Q: What does r2SCAN give for TaCoPd [C2/m]?
A: The distance to the convex hull is 28 meV atom⁻¹, the cohesive energy per atom is 5.87 eV per atom, the electronic DOS g(E_F) is 0.31 per eV per atom, the band value of the electronic specific heat coefficient is 2.19 mJ/(mol K²), the volumetric mass density is 13.19 g/cm³ and the ΔE_f with SOC is -0.281 eV per atom.

Q: What does r2SCAN give for Pd2CuIn [Fm-3m]?
A: The distance to the convex hull is 22 meV atom⁻¹, the cohesive energy per atom is 4.04 eV per atom, the electronic DOS g(E_F) is 0.37 per eV per atom, the band value of the electronic specific heat coefficient is 3.52 mJ/(mol K²) and the volumetric mass density is 10.64 g/cm³.

Task: estimate the r2SCAN result for EuPdPtAl2 [P4/nmm].
Answer: distance to the convex hull 0.0 meV atom⁻¹, cohesive energy per atom 4.83 eV per atom, electronic DOS g(E_F) 0.71 per eV per atom, band value of the electronic specific heat coefficient 8.35 mJ/(mol K²), volumetric mass density 8.77 g/cm³ and ΔE_f with SOC -0.998 eV per atom

Q: What does r2SCAN give for BiCuIrO5 [Cc]?
A: The distance to the convex hull is 98 meV atom⁻¹, the cohesive energy per atom is 4.33 eV per atom, the electronic DOS g(E_F) is 0.15 per eV per atom, the band value of the electronic specific heat coefficient is 2.88 mJ/(mol K²), the volumetric mass density is 8.61 g/cm³ and the ΔE_f with SOC is -0.845 eV per atom.

Task: estimate the r2SCAN result for HfZrRhCu [Amm2].
Answer: distance to the convex hull 34 meV atom⁻¹, cohesive energy per atom 5.87 eV per atom, electronic DOS g(E_F) 0.82 per eV per atom, band value of the electronic specific heat coefficient 7.76 mJ/(mol K²), volumetric mass density 10.29 g/cm³ and ΔE_f with SOC -0.524 eV per atom

Task: estimate the r2SCAN result for YSc2Rh [Cmcm].
Answer: distance to the convex hull 37 meV atom⁻¹, cohesive energy per atom 4.92 eV per atom, electronic DOS g(E_F) 1.06 per eV per atom, band value of the electronic specific heat coefficient 10.00 mJ/(mol K²) and volumetric mass density 5.04 g/cm³

Q: What does r2SCAN give for ScZnGe2 [I4/mmm]?
A: The distance to the convex hull is 49 meV atom⁻¹, the cohesive energy per atom is 3.73 eV per atom, the electronic DOS g(E_F) is 0.29 per eV per atom, the band value of the electronic specific heat coefficient is 2.76 mJ/(mol K²) and the volumetric mass density is 6.16 g/cm³.

Task: estimate the r²SCAN+rVV10 result for SnSbAs [P3m1].
Answer: distance to the convex hull 120 meV atom⁻¹, cohesive energy per atom 3.05 eV per atom, electronic DOS g(E_F) 0.53 per eV per atom, band value of the electronic specific heat coefficient 3.75 mJ/(mol K²), volumetric mass density 6.89 g/cm³ and ΔE_f with SOC 0.058 eV per atom

Task: estimate the r2SCAN result for LaNi2Ga3 [P6/mmm].
Answer: distance to the convex hull 44 meV atom⁻¹, cohesive energy per atom 4.19 eV per atom, electronic DOS g(E_F) 0.54 per eV per atom, band value of the electronic specific heat coefficient 7.68 mJ/(mol K²) and volumetric mass density 7.83 g/cm³

Task: estimate the r2SCAN result for Ba2TaOS3 [Immm].
Answer: distance to the convex hull 74 meV atom⁻¹, cohesive energy per atom 5.65 eV per atom, electronic DOS g(E_F) 0.18 per eV per atom, band value of the electronic specific heat coefficient 3.01 mJ/(mol K²), volumetric mass density 5.85 g/cm³ and ΔE_f with SOC -2.255 eV per atom

Q: What does r2SCAN give for Rh3B [Cmcm]?
A: The distance to the convex hull is 21 meV atom⁻¹, the cohesive energy per atom is 5.84 eV per atom, the electronic DOS g(E_F) is 0.96 per eV per atom, the band value of the electronic specific heat coefficient is 9.04 mJ/(mol K²) and the volumetric mass density is 11.07 g/cm³.

Q: What does r2SCAN give for MnPd5Pt2 [Pbam]?
A: The distance to the convex hull is 11 meV atom⁻¹, the cohesive energy per atom is 4.61 eV per atom, the electronic DOS g(E_F) is 1.23 per eV per atom, the band value of the electronic specific heat coefficient is 23.20 mJ/(mol K²), the volumetric mass density is 13.58 g/cm³ and the ΔE_f with SOC is -0.228 eV per atom.

Task: estimate the r2SCAN result for Ca4AuGa3 [Pmm2].
Answer: distance to the convex hull 24 meV atom⁻¹, cohesive energy per atom 3.12 eV per atom, electronic DOS g(E_F) 0.61 per eV per atom, band value of the electronic specific heat coefficient 11.44 mJ/(mol K²), volumetric mass density 4.55 g/cm³ and ΔE_f with SOC -0.599 eV per atom

Q: What does r2SCAN give for MgNi4Sn6 [I-42m]?
A: The distance to the convex hull is 89 meV atom⁻¹, the cohesive energy per atom is 3.73 eV per atom, the electronic DOS g(E_F) is 0.41 per eV per atom, the band value of the electronic specific heat coefficient is 10.7 mJ/(mol K²), the volumetric mass density is 7.69 g/cm³ and the ΔE_f with SOC is -0.097 eV per atom.

Task: estimate the r2SCAN result for B2 VRu [Pm-3m].
Answer: distance to the convex hull 16 meV atom⁻¹, cohesive energy per atom 5.80 eV per atom, electronic DOS g(E_F) 0.97 per eV per atom, band value of the electronic specific heat coefficient 4.58 mJ/(mol K²) and volumetric mass density 9.38 g/cm³

Q: What does r²SCAN+rVV10 give for Ca2PdIn [R3m]?
A: The distance to the convex hull is 166 meV atom⁻¹, the cohesive energy per atom is 3.37 eV per atom, the electronic DOS g(E_F) is 0.68 per eV per atom, the band value of the electronic specific heat coefficient is 6.44 mJ/(mol K²) and the volumetric mass density is 4.83 g/cm³.

Q: What does r2SCAN give for Pd3Au2Zn4 [C2/m]?
A: The distance to the convex hull is 45 meV atom⁻¹, the cohesive energy per atom is 3.19 eV per atom, the electronic DOS g(E_F) is 0.27 per eV per atom, the band value of the electronic specific heat coefficient is 5.67 mJ/(mol K²), the volumetric mass density is 12.19 g/cm³ and the ΔE_f with SOC is -0.415 eV per atom.

Q: What does r2SCAN give for LaYCo4B4 [P4/mmm]?
A: The distance to the convex hull is 1 meV atom⁻¹, the cohesive energy per atom is 5.65 eV per atom, the electronic DOS g(E_F) is 0.39 per eV per atom, the band value of the electronic specific heat coefficient is 9.2 mJ/(mol K²) and the volumetric mass density is 6.75 g/cm³.

Q: What does r2SCAN give for Hf3Ru [Immm]?
A: The distance to the convex hull is 61 meV atom⁻¹, the cohesive energy per atom is 6.72 eV per atom, the electronic DOS g(E_F) is 0.82 per eV per atom, the band value of the electronic specific heat coefficient is 7.76 mJ/(mol K²), the volumetric mass density is 13.59 g/cm³ and the ΔE_f with SOC is -0.377 eV per atom.

Measurements on Fe3Si (D0_3, Fm-3m) find a density of 7.25 g/cm³ (from lattice parameters).
Q: What does r2SCAN give for triiron silicide (Fe3Si) [Pm-3m]?
A: The distance to the convex hull is 14 meV atom⁻¹, the cohesive energy per atom is 4.87 eV per atom, the electronic DOS g(E_F) is 0.48 per eV per atom, the band value of the electronic specific heat coefficient is 4.56 mJ/(mol K²) and the volumetric mass density is 6.98 g/cm³.

Q: What does r2SCAN give for Y3Zn9Ge2 [Immm]?
A: The distance to the convex hull is 111 meV atom⁻¹, the cohesive energy per atom is 2.78 eV per atom, the electronic DOS g(E_F) is 0.29 per eV per atom, the band value of the electronic specific heat coefficient is 9.5 mJ/(mol K²) and the volumetric mass density is 6.68 g/cm³.

Task: estimate the r2SCAN result for Y2Zr3Ga4 [P2_1/c].
Answer: distance to the convex hull 6 meV atom⁻¹, cohesive energy per atom 4.75 eV per atom, electronic DOS g(E_F) 0.55 per eV per atom, band value of the electronic specific heat coefficient 11.61 mJ/(mol K²) and volumetric mass density 6.20 g/cm³

Q: What does r2SCAN give for Sr3Fe2Cu2As4 [P2/c]?
A: The distance to the convex hull is 43 meV atom⁻¹, the cohesive energy per atom is 3.85 eV per atom, the electronic DOS g(E_F) is 0.17 per eV per atom, the band value of the electronic specific heat coefficient is 4.4 mJ/(mol K²) and the volumetric mass density is 5.53 g/cm³.

Task: estimate the r2SCAN result for YNiC [P4_2/mmc].
Answer: distance to the convex hull 0.0 meV atom⁻¹, cohesive energy per atom 5.94 eV per atom, electronic DOS g(E_F) 0.36 per eV per atom, band value of the electronic specific heat coefficient 2.52 mJ/(mol K²) and volumetric mass density 5.85 g/cm³

Q: What does r²SCAN+U give for BaSrCeFeO6 [F-43m]?
A: The distance to the convex hull is 85 meV atom⁻¹, the electronic DOS g(E_F) is 0.22 per eV per atom, the band value of the electronic specific heat coefficient is 5.1 mJ/(mol K²) and the volumetric mass density is 6.02 g/cm³.

Q: What does r2SCAN give for La4In2C [I4_1/amd]?
A: The distance to the convex hull is 39 meV atom⁻¹, the cohesive energy per atom is 4.50 eV per atom, the electronic DOS g(E_F) is 0.73 per eV per atom, the band value of the electronic specific heat coefficient is 11.97 mJ/(mol K²) and the volumetric mass density is 6.51 g/cm³.

Task: estimate the r2SCAN result for Y2NiPt3Al2 [P3m1].
Answer: distance to the convex hull 58 meV atom⁻¹, cohesive energy per atom 5.73 eV per atom, electronic DOS g(E_F) 0.52 per eV per atom, band value of the electronic specific heat coefficient 9.76 mJ/(mol K²), volumetric mass density 10.01 g/cm³ and ΔE_f with SOC -1.071 eV per atom

Q: What does r2SCAN give for Sr2MgAu3Sn4 [P-4m2]?
A: The distance to the convex hull is 42 meV atom⁻¹, the cohesive energy per atom is 3.45 eV per atom, the electronic DOS g(E_F) is 0.35 per eV per atom, the band value of the electronic specific heat coefficient is 8.3 mJ/(mol K²), the volumetric mass density is 8.30 g/cm³ and the ΔE_f with SOC is -0.599 eV per atom.

Task: estimate the r²SCAN+rVV10 result for Y5HgSe4 [I4/m].
Answer: distance to the convex hull 0.0 meV atom⁻¹, cohesive energy per atom 5.11 eV per atom, electronic DOS g(E_F) 0.32 per eV per atom, band value of the electronic specific heat coefficient 7.5 mJ/(mol K²), volumetric mass density 6.48 g/cm³ and ΔE_f with SOC -1.810 eV per atom

Task: estimate the r2SCAN result for Y3Cu2Al9 [Immm].
Answer: distance to the convex hull 26 meV atom⁻¹, cohesive energy per atom 4.20 eV per atom, electronic DOS g(E_F) 0.26 per eV per atom, band value of the electronic specific heat coefficient 8.5 mJ/(mol K²) and volumetric mass density 4.13 g/cm³

Task: estimate the r2SCAN result for Sc6RuSb2 [P-62m].
Answer: distance to the convex hull 12 meV atom⁻¹, cohesive energy per atom 4.71 eV per atom, electronic DOS g(E_F) 0.79 per eV per atom, band value of the electronic specific heat coefficient 16.65 mJ/(mol K²), volumetric mass density 5.09 g/cm³ and ΔE_f with SOC -0.755 eV per atom

Task: estimate the r2SCAN result for Ba2Mg6Zn [C2/m].
Answer: distance to the convex hull 86 meV atom⁻¹, cohesive energy per atom 1.78 eV per atom, electronic DOS g(E_F) 0.63 per eV per atom, band value of the electronic specific heat coefficient 13.41 mJ/(mol K²) and volumetric mass density 3.03 g/cm³